Simulation summary

Task: estimate the SevenNet-0 (machine-learned potential) result for B6N5P (Pmm2).
Answer: unit cell volume 81.39 Å³, number of formula units Z 1 and volume per atom 6.783 Å³